| Compound | Symmetry | Case | Functional | Remark | Result |
|---|---|---|---|---|---|
| Sr4Y2Fe6O15 | Fmm2 | - | r²SCAN+U | - | magnetic moment per atom 0.0 μB/atom |
| AlOF | Pnma | - | r²SCAN | - | mean on-site force constant Φii of Al 398 N/m; mean on-site force constant Φii of O 336 N/m; mean on-site force constant Φii of F 160 N/m |
| AlInN2 | #33 | - | r²SCAN | signs depend on the cell's orientation | piezoelectric matrix element e15 (stress-charge form) -0.44 C m⁻²; piezoelectric matrix element e24 (stress-charge form) -0.40 C m⁻²; piezoelectric matrix element e31 (stress-charge form) -0.60 C m⁻²; piezoelectric matrix element e32 (stress-charge form) -0.61 C m⁻²; piezoelectric matrix element e33 (stress-charge form) 1.20 C m⁻² |
| GaCd2CuSe4 | #121 | - | r²SCAN | - | implicit (volume expansion) part of the temperature derivative of the energy gap at room temperature -0.09 meV/K; zero-point lattice expansion (ZPLE) contribution to the band gap ZPR -15 meV; band gap shift at room temperature due to zero-point and thermal lattice expansion -31 meV |
| SnPdMg | #189 | - | r²SCAN | - | intensity reflection coefficient at 450 nm 57 %; intensity reflection coefficient at 550 nm 58 %; intensity reflection coefficient at 633 nm 56 %; intensity reflection coefficient at 650 nm 54 % |
| RuMo4Ni | P3m1 | - | SevenNet-0 (machine-learned potential) | - | softest optical mode frequency at q = 0 (negative if unstable) -31.30 cm⁻¹ |
| Fe2P-type barium iodide | - | electron carriers | HSE06 with spin–orbit coupling | - | (S²σ/τ)_max at room temperature 3.0 ×10¹⁰ W/(m K² s); (S²σ/τ)_max at T = 600 K 8.1 ×10¹⁰ W/(m K² s); (S²σ/τ)_max at T = 900 K 14 ×10¹⁰ W/(m K² s) |
| FeBiSr2O6 | #14 | gap: HSE06, wavelength: 589, thickness: 500 | an independent-particle absorption spectrum (r²SCAN+U, shifted to HSE06's gap) | - | calculated blueshift of the optical absorption onset from the electronic band gap 0.52 eV; refractive index at 589 nm 2.52; Δn(589 nm) 0.112 |
| IrBiYO6 | #163 | - | r²SCAN | has imaginary modes | largest imaginary phonon frequency -53 cm⁻¹ |
| Hf3B2N2 | #166 | spin-orbit: if heavy | the Boltzmann equation for a metal (r²SCAN, scaled by Ziman's formula, with PBEsol's spin-orbit correction) | - | electrical resistivity due to phonon scattering at 77 K in the Ziman approximation, using r2SCAN with any correction for spin-orbit interaction 1.69 μΩ·cm |
| Ga5PAs4 | #44 | - | GGA-PBEsol | without LO-TO splitting | maximum zone-center phonon frequency (no LO-TO splitting) 353 cm⁻¹ |
| orthorhombic perovskite strontium hafnate | #62 | - | revPBE+D3 | - | volume 14 Å^3/atom |
| RuFeHfSi | #216 | - | r²SCAN | signs depend on the cell's orientation | piezoelectric matrix element e14 (stress-charge form) 0.28 C m⁻² |
| Sc3PdNi2 | P4/mmm | - | PBEsol+DMFT | - | largest persistent d-electron local moment in the paramagnet 0.058 μ_B; largest instantaneous d-electron local moment 1.005 μ_B; quasiparticle mass renormalization 1.115 |
| Ir3Ca2O9 | #204 | - | r²SCAN | - | volumetric mass density 6.76 g/cm^3 |
| Nb2Ti2C3N | #166 | - | r²SCAN | - | modulus of elasticity in shear 203 GPa; Young's modulus (Y) 495 GPa |